Computed values

We ran r²SCAN+rVV10 on AuLaBaTe2Se in Cmcm and found that its E above hull is 19 meV per atom, its cohesive energy of the solid is 4.62 eV atom⁻¹, its volumetric mass density is 7.12 g/cm^3 and its formation energy per atom including spin-orbit coupling is -1.616 eV atom⁻¹.